{"compound": "K3BAs2", "space_group": "C2/c, no. 15", "system": "hydrogen at an interstitial site, in the growth that favours it most", "method": "r2SCAN+rVV10 with HSE06 band edges", "charge-state +1 formation energy (E_F at the VB maximum) [eV]": 0.87, "charge-state 0 formation energy (E_F at the VB maximum) [eV]": 1.41, "charge-state -1 formation energy (E_F at the VB maximum) [eV]": 2.29}